{"compound": "tetragonal Na8HgTe4", "space_group": "P4/mmm, no. 123", "method": "DD-RSH-CAM with spin-orbit coupling", "calculated bandgap difference (lowest direct − fundamental, DD-RSH-CAM) [eV]": 0.00}
{"compound": "hexagonal YInO3", "space_group": "P63cm, no. 185", "method": "DD-RSH-CAM with spin-orbit coupling", "calculated bandgap difference (lowest direct − fundamental, DD-RSH-CAM) [eV]": 0.30}